Computed values

## SnTeSe₄ (P2/m)
HSE06 with spin–orbit coupling results
S (undoped, 300 K): 1 uV/K
S (undoped, 600 K): 27 uV/K
S (undoped, 900 K): 20 uV/K

## FeP4 (C2221)
r²SCAN with spin–orbit coupling results
remark: The undoped crystal's own electrons and holes change the coefficient by 10 μV/K or more up to 10¹⁸ per cm³ at 900 K, and the second set's often at heavier doping and lower temperature too. Those values hang on the gap, and on giving electrons and holes the same relaxation time. r2SCAN usually makes a gap too narrow. HSE06 gives these bands a gap of 1.81 eV
S (undoped, 600 K): -173 uV/K
S (undoped, 900 K): -147 uV/K

## tetragonal thallium monoselenide
HSE06 with spin–orbit coupling results
undoped a-axis Seebeck coefficient at 600 K: -61 uV/K
undoped a-axis Seebeck coefficient at 900 K: -53 uV/K
undoped c-axis Seebeck coefficient at 300 K: -654 uV/K
undoped c-axis Seebeck coefficient at 600 K: -400 uV/K
undoped c-axis Seebeck coefficient at 900 K: -316 uV/K

## Sr₃Al₂Si₂ (Immm)
r²SCAN with spin–orbit coupling results
remark: The undoped crystal's own electrons and holes change the coefficient by 10 μV/K or more up to 10²¹ per cm³ at 300 K, up to 10²¹ at 600 K and up to 10²¹ at 900 K, and the second set's often at heavier doping and lower temperature too. Those values, of which some even have their sign reversed, hang on the overlap, and on giving electrons and holes the same relaxation time. r2SCAN can close a real gap. HSE06 gives these bands no gap
S (undoped, 300 K): -2 uV/K
S (undoped, 600 K): -5 uV/K
S (undoped, 900 K): -9 uV/K